Computed values

When Mg2HgMnTe4 (space group P3m1) is calculated with SCAN (remark: not the ground state), the unit cell volume (Z = 1) is 265.8 Å³.

We ran DFT-r2SCAN on Sc6SiS5 (space group C2/m) and found that its unit cell volume (24 atoms) is 437.0 Å³.

We ran rev-vdW-DF2 on germanium monosulfide (GeS) (space group F-43m) and found that its unit cell volume (Z = 4) is 222.1 Å³ and its volume per atom is 27.76 Å³.

When AuYO2 (space group P4mm) is calculated with DFT (LDA), the unit cell volume is 51.09 Å³, the number of formula units Z is 1 and the volume per atom is 12.77 Å³.